Computed values

EAM (force field) predicts that trigonal ZrNiAuAl in P-3m1 has a volume of the unit cell (8 atoms) of 142.4 Å³. LDA predicts that trigonal Ga2NP in P3m1 has a unit cell volume (4 atoms) of 61.27 Å³. r2SCAN predicts that BaSn2 in Pnma has a unit cell volume (Z = 8) of 894.9 Å³. vdW-DF2 gives orthorhombic Sc4TaPN4 in Immm a cell volume (Z = 2) of 263.3 Å³. r2SCAN+rVV10 gives rhombohedral CmSI in R-3m a cell volume V (hexagonal axes, 18 atoms) of 585.2 Å³. PET-OMat-S (machine-learned potential) gives cubic AgCuSn in F-43m a unit cell volume of 237.2 Å³ and a number of atoms in the cell of 12. r2SCAN gives tetragonal Sc2CoRuC4 in P-4m2 a conventional cell volume of 86.62 Å³, a number of atoms in the cell of 8 and a volume per atom of 10.83 Å³. PBEsol predicts that hexagonal Ta4TiN5 in P-6m2 has a unit cell volume (10 atoms) of 104.2 Å³.